Calculated properties

With HSE06, we obtain for amorphous Te41.9S29.1Ge20Sb9 (remark: a learned potential made the glass) a calculated gap without tail states of 1.666 eV. With HSE06, we obtain for amorphous S70Ge21Si9 (remark: a learned potential made the glass) a calculated gap without tail states of 3.322 eV. Calculations on amorphous Te66Ge34 with HSE06 (remark: a learned potential made the glass) yield a calculated gap without tail states of 1.207 eV.